PdAl31Bi16P16 (space group C2) / r2SCAN+rVV10 (remark: the magnetic order is undecided) / net moment per formula unit: 0.99 μB
Zr2TlB3 (space group P-6m2) / r²SCAN / net magnetic moment: 0.00 μB/formula unit
MnCuP (space group Pnma) / LDA (remark: other calculations of this phase find no net moment) / magnetic moment per formula unit: 1.12 μB
K2HfCl6 (potassium hexachlorohafnate) (space group I4/m) / r2SCAN+rVV10 / net moment per formula unit: 0.00 μB
SrSn2As2 (space group P6_3mc) / r2SCAN+rVV10 / total spin moment: 0.00 μB/formula unit
RuBr2F2 (space group Cmmm) / r2SCAN+rVV10 / net magnetic moment: 0.00 μB per formula unit
Sr4La5C18 (space group C2/m) / r²SCAN / total magnetic moment: 0.00 μB per formula unit
Ni5PtZn2 (space group Cmmm) / r²SCAN / total magnetic moment: 2.84 μB per formula unit
BePO2F3 (space group I212121) / PBE / total magnetic moment: 0.00 μB per formula unit
HgHf3Te6 (space group R3m) / r2SCAN+rVV10 / net moment: 0.00 μB/formula unit
Zr12Au4C9Bi6 (space group P-31m) / r²SCAN / magnetic moment: 0.00 μB per formula unit
L12-ordered Fe3Pt / HSE06 / total spin moment: 9.67 μB/formula unit
ScCoPb (space group P6_3/mmc) / r²SCAN / net magnetic moment: 0.00 μB per formula unit
NbRe4N3 (space group P-6m2) / r²SCAN / M_tot per f.u.: 0.00 μB
Cr2HfCN2 (space group P3m1) / PBE (remark: another spin order may be lower) / total spin moment: 4.66 μB per formula unit
LiFeAs2O7 (space group C2) / r2SCAN+U / magnetic moment per formula unit: 0.00 μB
RbC6F (space group P3m1) / r2SCAN+rVV10 / total spin moment per formula unit: 0.00 μB
HfZrMoTe2 (space group I4mm) / r2SCAN+D4 / total spin moment: 0.00 μB/formula unit
Y3ScO6 (space group R-3) / r²SCAN / net magnetic moment: 0.00 μB per formula unit
Li5CoN3 (space group C222_1) / r²SCAN / magnetic moment: 0.00 μB per formula unit
Ag2CdGeTe3Se (space group Cm) / r2SCAN+rVV10 / net moment per formula unit: 0.00 μB
In2S3 (indium sulfide) (space group R-3m) / r2SCAN+rVV10 / net magnetic moment: 0.00 μB per formula unit
Gd5Y3O12 (space group I2_12_12_1) / r²SCAN / net magnetic moment: 7.0 μB per formula unit
Hf3N4 (space group R-3m) / r2SCAN+rVV10 / magnetic moment per formula unit: 0.00 μB
O3-type sodium chromium disulfide (space group R-3m) / r2SCAN+rVV10 (remark: the magnetic order is undecided) / net magnetic moment: 3.0 μB/formula unit
Sr2NbO3N (space group Cmc2_1) / HSE06 / net magnetic moment: 0.00 μB per formula unit
CuNb2O6 (space group Pbcn) / r2SCAN+U / total spin moment: 0.00 μB per formula unit
TbRu2P2 (space group I4/mmm) / r²SCAN (remark: 4f moments left out) / magnetic moment: 0.00 μB per formula unit
Na3HfV2S6 (space group C2/m) / r²SCAN / magnetic moment: 0.00 μB per formula unit
Tl3Mn2UTe6 (space group C2/m) / r2SCAN+rVV10 / magnetic moment per formula unit: 0.00 μB
LiNiAl2 (space group Fm-3m) / r²SCAN / total spin moment: 0.00 μB/formula unit
PbThBr6 (space group R-3) / r2SCAN+rVV10 / total spin moment: 0.00 μB per formula unit